We ran r²SCAN+U on NiPtTeO6 (space group P42nm) and found that its electron density of states mass is 0.59 m_e, its effective density of conduction states at 300 K is 1.2e+19 per cm³, its distance to the next conduction band of its spin is 0.36 eV, its hole mass is 6.5 m_e, its hole density of states mass is 7.2 m_e and its effective density of valence states at 300 K is 4.8e+20 per cm³.

When fcc Al(100) on a cubic CsF(100) substrate is calculated with r²SCAN+rVV10 with HSE06 band edges (remark: this method failed a lab check: a barrier's change between two metals on one substrate), the electron barrier is 2.63 eV and the hole barrier is 4.72 eV.

We ran r²SCAN on a self-trapped electron in ferroelectric lithium tantalate (space group R3c, No. 161) and found that its trapping energy is 0.17 eV, its level below conduction band is 0.91 eV and its distortion energy is 0.74 eV.

When Mn2Co2NiPtAl2 (space group P-4m2) is calculated with r²SCAN, the electrons per atom (filled shells, Pt 5d) is 9.0, the band centre from the Fermi level (filled shells, Pt 5d) is -4.36 eV, the electrons per atom (filled shells, Al 3p) is 2.7 and the band centre from the Fermi level (filled shells, Al 3p) is -3.84 eV.

When TmCu4Ag (space group F-43m, No. 216) is calculated with r²SCAN, the mean Bader basin volume (Tm) is 14.2 Å³, the mean Bader basin volume (Cu) is 13.5 Å³ and the mean Bader basin volume (Ag) is 18.6 Å³.

We ran LDA (VWN) on Ru2CuAl (space group P4mm, No. 99) (fixed Ag2CuAl cell) and found that its density of states within about 0.2 eV of the Fermi level is 0.632 states/eV per atom and its mean Fermi velocity is 1.893 10⁵ m/s.

When Y3CrPt12 (space group P4/mmm, No. 123) is calculated with r²SCAN, the formation energy is -0.85 eV/atom.

When La6IrPt5 (space group C2/m) is calculated with r²SCAN, the wavelength (dip in reflectance) is 510 nm and the reflectance (dip in reflectance) is 29 %.

We ran r²SCAN on Ba3Au2In9 (space group Immm, No. 71) and found that its resistivity times mean free path along worst axis is 28.4 ×10⁻¹⁶ Ω m².

When Ba3BiIr2O9 (space group C2/c, No. 15) is calculated with r²SCAN, the bulk over shear modulus is 2.73, the longitudinal sound speed is 4.66 km/s, the transverse sound speed is 2.31 km/s, the mean sound speed is 2.59 km/s, the Debye temperature is 312 K and the minimum lattice thermal conductivity is 0.85 W/(m K).

When FrLi3Te2 (space group C2/m, No. 12) is calculated with r²SCAN+rVV10, the electron effective mass is 0.56 m_e.

When Ta4MoS8 (space group P-3m1, No. 164) is calculated with r²SCAN+rVV10, the spin polarisation at Fermi level is -34 %.

When Na2LaScSeS3 (space group Pm, No. 6) (+1% equibiaxial strain in (010)) is calculated with HSE06, the theoretical smallest direct gap is 2.871 eV, the energy relative to the unstrained cell is 1.338 meV/atom and the mean in-plane stress, positive in tension is 0.892 GPa.

We ran r²SCAN+rVV10 on CsZr2Br9 (space group P2/c, No. 13) and found that its mean Bader charge (Cs) is 0.87 e, its mean Bader charge (Zr) is 2.24 e and its mean Bader charge (Br) is -0.60 e.

We ran HSE06 on Cs2CuBrCl6 (space group I4/mmm, No. 139) (strained +4.5% in shear between [001] and [100]) and found that its electron effective mass is 0.65 m_e.

We ran r²SCAN+rVV10 on a Pt(100) contact to monolayer PtTe2 (remark: the sheet didn't stay whole) and found that its unrelaxed work of separation is 2.16 J/m², its spacing is 2.23 Å, its work function of the contact is 5.80 eV and its change of vacuum level on adding the sheet is -1.06 eV.